Crystal & Symmetry & Functional & Result \\
\hline
tetragonal TiPd & #123 & r2SCAN+rVV10 & net magnetic moment 0.00 μB per formula unit \\
tetragonal thallium metaniobate (TlNbO$_3$) & #99 & DFT-r2SCAN & net magnetic moment 0.00 μB/formula unit \\